According to PBEsol+DMFT at 600 K with a fixed double counting, tetragonal MgCoGa (space group P4_122, #91) (double counting: fixed, bands: pbesol, kelvin: 600) has a magnetic ions' share of the states at the poorer edge of the gap by DMFT, taken as 0 if there is no gap or a wide band sets it of 0.00 % and an electronic heat capacity coefficient by DMFT of 12.15 mJ/(mol K²).
At the PBEsol+DMFT at 600 K with a fixed double counting level, ZrTi3N4 (space group Cmmm) shows a magnetic ions' share of the states at the poorer edge of the gap by DMFT, taken as 0 if there is no gap or a wide band sets it of 0.00 % and an electronic heat capacity coefficient by DMFT of 9.52 mJ/(mol K²).
According to PBEsol+DMFT at 600 K with a fixed double counting, ZrFe4As2 (space group Pnnm) has a magnetic ions' share of the states at the poorer edge of the gap by DMFT, taken as 0 if there is no gap or a wide band sets it of 0.00 % and an electronic heat capacity coefficient by DMFT of 165.9 mJ/(mol K²).
At the PBEsol+DMFT at 600 K with a fixed double counting level, TiMoC2 (space group R-3m) shows a magnetic ions' share of the states at the poorer edge of the gap by DMFT, taken as 0 if there is no gap or a wide band sets it of 0.00 % and an electronic heat capacity coefficient by DMFT of 3.6 mJ/(mol K²).
According to PBEsol+DMFT at 600 K with a fixed double counting, cubic Ti4Mn3Ga (space group Im-3m, #229) (double counting: fixed, bands: pbesol, kelvin: 600) has a magnetic ions' share of the states at the poorer edge of the gap by DMFT, taken as 0 if there is no gap or a wide band sets it of 0.00 % and an electronic heat capacity coefficient by DMFT of 26.4 mJ/(mol K²).
At the r2SCAN+DMFT at 600 K with a fixed double counting level, tetragonal Th5Co9Si11 (space group I-4, #82) (double counting: fixed, bands: r2scan, kelvin: 600) shows a magnetic ions' share of the states at the poorer edge of the gap by DMFT, taken as 0 if there is no gap or a wide band sets it of 0.00 % and an electronic heat capacity coefficient by DMFT of 70 mJ/(mol K²).
According to r2SCAN+DMFT at 600 K with a fixed double counting, orthorhombic Ti6SiC4 (space group Cmcm, #63) has a magnetic ions' share of the states at the poorer edge of the gap by DMFT, taken as 0 if there is no gap or a wide band sets it of 0.00 % and an electronic heat capacity coefficient by DMFT of 8.5 mJ/(mol K²).
According to r2SCAN+DMFT at 600 K with a fixed double counting, tetragonal GdCoGa5 (space group P4/mmm, #123) has a magnetic ions' share of the states at the poorer edge of the gap by DMFT, taken as 0 if there is no gap or a wide band sets it of 0.00 % and an electronic heat capacity coefficient by DMFT of 4.83 mJ/(mol K²).